DFT results

r²SCAN predicts that L10 AuCu (space group P4/mmm) has a volume of the unit cell of 29.07 Å³ and a number of atoms in the cell of 2.
r²SCAN gives trigonal CdZrN2 (space group P3m1) a volume of the unit cell (Z = 1) of 55.58 Å³.
PBEsol predicts that monoclinic SrAs2O6 (space group C2/m) has a volume of the unit cell (Z = 2) of 231.8 Å³.
PBEsol gives gamma-TiCu (space group P4/nmm) a volume of the unit cell of 55.00 Å³ and a number of atoms in the cell of 4.
r2SCAN+D3(BJ) predicts that rhombohedral Al2B3N5 (space group R3m) has a volume of the unit cell (hexagonal axes, 30 atoms) of 228.4 Å³ and a volume per atom of 7.614 Å³.
r²SCAN gives tetragonal Hf2RuGe2 (space group P4/mbm) a volume of the unit cell of 170.1 Å³, a number of formula units Z of 2 and a volume per atom of 17.01 Å³.
r2SCAN+rVV10 predicts that tetragonal KPdGe (space group P4/nmm) has a volume of the unit cell (6 atoms) of 148.7 Å³.
r2SCAN+rVV10 gives monoclinic Al2B4As5P (space group Cm) a volume of the unit cell of 386.9 Å³ and a number of atoms in the cell of 24.
PBE predicts that tetragonal Sm2CdGe2 (space group P4/mbm) has a volume of the unit cell of 237.6 Å³ and a number of atoms in the cell of 10.
r²SCAN gives trigonal ScCu3P2 (space group P-3m1) a volume of the unit cell of 83.28 Å³, a number of formula units Z of 1 and a volume per atom of 13.88 Å³.
PBEsol predicts that cubic Zr3Cd (space group Pm-3n) has a volume of the unit cell of 169.8 Å³ and a number of formula units Z of 2.
HSE06 predicts that orthorhombic ordered Ba0.5Ca0.5TiO3 (space group Amm2) has a volume of the unit cell (20 atoms) of 243.6 Å³.
r2SCAN+D4 predicts that WSe2 (space group R3m) has a volume of the unit cell (hexagonal axes, 18 atoms) of 392.0 Å³.
rev-vdW-DF2 gives PSI (space group P3m1) a volume of the unit cell (Z = 1) of 73.52 Å³ and a volume per atom of 24.51 Å³.
PBE predicts that tetragonal Pb2FeNbO6 (space group P4/mmm) (remark: doubtful) has a volume of the unit cell (Z = 1) of 131.0 Å³.
r2SCAN+U gives MgNiPtO4 (space group Imma) a volume of the unit cell of 308.6 Å³ and a number of atoms in the cell of 28.
r²SCAN predicts that trigonal ordered Cs0.5Na0.5Mn2P2 (space group P-3m1) has a volume of the unit cell (10 atoms) of 216.0 Å³ and a volume per atom of 21.60 Å³.
r²SCAN gives rhombohedral VTiCN (space group R3m) a volume of the unit cell (hexagonal axes) of 111.5 Å³ and a number of atoms in the cell of 12.
r2SCAN+U+rVV10 gives MoSeF7 (space group P-1) a volume of the unit cell (Z = 2) of 277.2 Å³ and a volume per atom of 15.40 Å³.
r²SCAN predicts that tetragonal ScRh2Si2 (space group I4/mmm) has a volume of the unit cell of 153.9 Å³ and a number of atoms in the cell of 10.
HSEsol predicts that trigonal Li5CuTe3 (space group P3m1) has a volume of the unit cell (9 atoms) of 191.2 Å³.
HSE06 gives MgBeTe2 (space group I-42d) a volume of the unit cell of 439.7 Å³, a number of formula units Z of 4 and a volume per atom of 27.48 Å³.
MACE-MPA-0+D3(BJ) (machine-learned potential) gives tetragonal SiO2 (space group I-4) (remark: doubtful) a volume of the unit cell of 375.3 Å³ and a number of formula units Z of 8.
r²SCAN predicts that orthorhombic Cs2PbBrCl2I (space group Imm2) has a volume of the unit cell of 620.6 Å³ and a number of atoms in the cell of 14.
r²SCAN predicts that monoclinic Sr2Sn2AsP (space group Pm) has a volume of the unit cell of 174.7 Å³ and a number of formula units Z of 1.
SevenNet-l3i5 (machine-learned potential) gives orthorhombic FeCoPd2 (space group Pmmm) a volume of the unit cell of 53.67 Å³, a number of formula units Z of 1 and a volume per atom of 13.42 Å³.
PBEsol gives trigonal ordered Cd0.5Zn0.5Se (space group P3m1) a volume of the unit cell (4 atoms) of 100.4 Å³.
SevenNet-l3i5 (machine-learned potential) gives tetragonal AgAuMn2As2 (space group P-4m2) a volume of the unit cell (Z = 1) of 105.5 Å³.
PET-OMat-S (machine-learned potential) predicts that monoclinic Ti3Se4 (space group C2/m) has a volume of the unit cell of 277.6 Å³ and a number of atoms in the cell of 14.
r²SCAN predicts that orthorhombic Hf6ZrAl (space group Amm2) has a volume of the unit cell (Z = 2) of 344.3 Å³.
r²SCAN gives tetragonal Ti2V (space group I4/mmm) a volume of the unit cell of 99.24 Å³ and a number of formula units Z of 2.
PBEsol predicts that hexagonal VNi3 (space group P63/mmc) has a volume of the unit cell (8 atoms) of 86.19 Å³.